DFT results

- Sr3SmRhO6 (R-3c), O migration by the vacancy mechanism, charge: -2, path: the easiest: r2SCAN on a learned potential's paths activation barrier for hopping 0.91 eV
- cubic Li1 Nb1 Pb1 Ru1 (F-43m): PBEsol computed Eg (direct) 1.204 eV
- a-AlLaO3/Si heterojunction: r2SCAN with hybrid band edges (remark: a learned potential made the glass; this method failed its lab check) conduction band discontinuity (insulator relative to the semiconductor) 2.124 eV, valence band discontinuity (barrier for holes) 2.901 eV [experiment: the interface of Si with LaAlO3: valence band offset 3.2 eV (in size, film, XPS); the interface of Si with LaAlO3 (amorphous): conduction band offset 1.8 eV (LaAlO3's edge is the higher, derived from valence band offset with 6.2 eV gap)]
- trigonal As1 Ca1 O6 Ta1 (P-31c), at T = 300 K: r2SCAN median speed of the phonons responsible for heat conduction along the hardest heat-flow direction 1.8 km/s, τ_median of heat carriers along the axis of smallest κ 14 ps
- tetragonal Ga2 In1 Y1 (P4/mmm): r2SCAN volume 21 Å³/atom
- tetragonal Ge1 Mn1 Sr1 (P4/nmm): r2SCAN electric field gradient Vzz at Sr 1.85 ×10²¹ V/m², electric field gradient asymmetry η at the strontium nucleus 0.00, absolute value of eQV_zz/h at the strontium nucleus 13.6 MHz, highest-frequency Sr NQR line 2.27 MHz, electric field gradient Vzz at Mn 1.25 ×10²¹ V/m², electric field gradient asymmetry η at the manganese nucleus 0.00
- monoclinic SiTe (silicon monotelluride) (C2/m): r2SCAN+rVV10 volume 31 Å³/atom
- trigonal Ca1 O6 Pt2 (P-31m): HSE06 magnitude of the largest Pt magnetic moment within atomic spheres 0.32 μ_B, magnitude of the largest O magnetic moment within atomic spheres 0.18 μ_B
- TiGe2O6 (C2/c), holes: HSE06 + SOC maximum PF/τ at room temperature 14 ×10¹⁰ W/(m K² s), maximum PF/τ at 600 K 20 ×10¹⁰ W/(m K² s), maximum PF/τ at 900 K 21 ×10¹⁰ W/(m K² s)
- amorphous Ga24Sb18Se58: r2SCAN+rVV10 (remark: a learned potential made the glass; its conductivities tend to be high) Cahill-Watson-Pohl minimum thermal conductivity at room temperature 0.33 W m⁻¹ K⁻¹, high-temperature amorphous limit of thermal conductivity (Cahill–Pohl) 0.33 W m⁻¹ K⁻¹, longitudinal wave velocity 2.66 km/s, transverse sound velocity 1.45 km/s
- monoclinic Ga5 Sn2 (C2/m): r2SCAN mean Bader charge on gallium atoms -0.04 e, mean Bader charge on tin atoms 0.11 e
- rhombohedral Mg2 Ti3 (R-3m), (0001) in-plane biaxial strain of -2.4%: MACE-MPA-0 (machine-learned potential) frequency of the lowest Γ-point optical mode (negative values denote imaginary frequencies) 125.2 cm-1
- tetragonal As2 Co2 Pr1 (I4/mmm): r2SCAN interband ε2 averaged over 800–2500 nm 25
- cubic Au1 Ga1 Hf1 Pd1 (F-43m): r2SCAN volume 17 Å³/atom
- orthorhombic N3 Ti4 (Cmmm): r2SCAN ħω_p 4.1 eV, rms Fermi velocity √⟨v_F²⟩ 0.36 ×10⁶ m/s, electron–phonon coupling-weighted log-average phonon energy ħω_log 35 meV, coupling-weighted RMS phonon energy 44 meV, electron-phonon coupling constant λ times mean square phonon energy 880 meV², median phonon energy weighted by α²F(ω)/ω 32 meV
- Sr6CuAu2 (Pnnm): r2SCAN Cu 3d PDOS per atom integrated over occupied states 9.9, occupied Cu 3d band centre relative to EF -2.99 eV, Au 5d PDOS per atom integrated over occupied states 9.9, occupied Au 5d band centre relative to EF -4.92 eV
- Ta2MoCr (P4/mmm): r2SCAN (ρλ)_max (worst transport axis) 14.0 ×10⁻¹⁶ Ω m²
- orthorhombic As3 Te1 Y4 (Pmmm): r2SCAN+rVV10 computed electronic band gap 0.0 eV
- rhombohedral Fe3 Ni1 Zr2 (R-3m): BEEF-vdW (remark: not the ground state) mean density of states in a window of roughly ±0.2 eV centred on EF 1.230 states/eV per atom, spin polarization near EF -42.50 %, maximum spin magnetic moment on a single atom 1.760 μ_B
- orthorhombic B4 W1 Y1 (Pbam): r2SCAN electric field gradient Vzz at Y -4.18 ×10²¹ V/m², electric field gradient asymmetry η at the yttrium nucleus 0.57, electric field gradient Vzz at W -9.63 ×10²¹ V/m², electric field gradient asymmetry η at the tungsten nucleus 0.06
- orthorhombic F6 In2 Si1 (Fmmm): r2SCAN+rVV10 average Bader volume of In 29.9 Å3, average Bader volume of Si 2.3 Å3, average Bader volume of F 13.3 Å3
- trigonal Mo1 Se4 Te4 W3 (P3m1): r2SCAN and r2SCAN+rVV10 highest polar LO phonon frequency 298 cm-1
- monoclinic F7 Sr2 V1 (P21/c): r2SCAN+U local magnetic moment on V 1.56 μ_B
- orthorhombic Au2 Pd3 Zn1 (Cmmm): r2SCAN N(EF) 0.19 per eV per atom
- rhombohedral Np3 Rb3 S8 Zr1 (R-3m): r2SCAN+rVV10 shifted to the HSE06 gap n(0) 2.55, optical permittivity ε_opt 6.50, RI at 589 nm 2.62, optical birefringence (λ → ∞) 0.620, birefringence at 589 nm 0.631, photon energy at which the direct absorption coefficient reaches 1 μm⁻¹ 1.07 eV
- rhombohedral BiCrO3 (bismuth chromite) (R3c): r2SCAN+U energy separation to the next valence band of the same spin 0.11 eV
- monoclinic In1 O6 Sr2 Ta1 (C2/m), Co_Ta defect: r2SCAN with HSE06 band edges PL FWHM (300 K, electron capture, initial charge -1) 0.57 eV
- Hf3TiN4 (R-3m): r2SCAN, from the optical spectrum plasma frequency of the Drude term 7.06 eV
- cubic Cu1 In1 Sn1 (F-43m): WC volume 21 Å³/atom
- hexagonal Ca1 N4 Zr3 (P63/mmc): r2SCAN mean Bader charge on calcium atoms 1.40 e, mean Bader charge on zirconium atoms 2.10 e, mean Bader charge on nitrogen atoms -1.92 e
- Cs3PbGe2Br9 (P-3m1): r2SCAN+rVV10 electron DOS effective mass 0.71 mₑ, effective density of states in the conduction band at room temperature 1.5e+19 per cm³, ΔE to next CB 0.00 eV, mh* 0.10 mₑ, hole density-of-states effective mass 0.092 mₑ, effective density of states for holes at room temperature 7e+17 per cm³
- monoclinic Ga2 Ni5 Pt2 (C2/m): r2SCAN local magnetic moment on Pt 0.11 μ_B